| Crystal | Symmetry | System | Method | Remark | Result |
|---|---|---|---|---|---|
| orthorhombic SnS(100)/cubic AlAs(110) heterojunction | - | - | r2SCAN+rVV10 with HSE06 band edges | - | barrier height for holes going from SnS to AlAs 0.0202 eV; barrier height for electrons going from AlAs to SnS -0.731 eV |
| Sn5SSe3Te | R3m | on the lattice of Ge5SSe3Te | r²SCAN | without LO-TO splitting | ω_max(Γ) 220 cm^-1 |
| C15 ZrW₂(110)/rhombohedral LaAlO₃(101̄4) interface | - | - | r2SCAN+rVV10 | - | smallest cross-interface atomic separation 2.03 Å; interface dipole 0.80 eV |
| amorphous ZrO₂/crystalline Cu interface | - | - | r2SCAN with HSE06 band edges | a learned potential made the glass; doubtful | Schottky barrier Φ_p 3.486 eV |
| tetragonal Ta₅Se₂ | I4/mmm | - | r2SCAN+rVV10 | - | optical absorption per unit volume of a small spherical particle in water between 400 and 700 nm 15 μm²/μm³; optical absorption per unit volume of a small spherical particle in water between 700 and 1350 nm 5.2 μm²/μm³ |
| rhombohedral Na₂TlBiI₆ | R3 | - | r2SCAN+rVV10 | - | per-atom electron population of the occupied Tl(6s) states 2.0; centroid of the occupied Tl 6s PDOS (E_VBM = 0) -4.06 eV; per-atom electron population of the occupied Tl(6p) states 1.0; per-atom electron population of the occupied Bi(6s) states 2.0; centroid of the occupied Bi 6s PDOS (E_VBM = 0) -10.51 eV; per-atom electron population of the occupied Bi(6p) states 2.3 |
| GaTa4Se8 | F-43m | - | r²SCAN | - | reflectance at 450 nm 33 %; reflectance at 550 nm 34 %; reflectance at 633 nm 36 %; reflectance at 650 nm 38 % |
| rhombohedral Hf₂V₅Ni₃ | R3̄m | - | r²SCAN | - | volume 14.1 Å³/atom |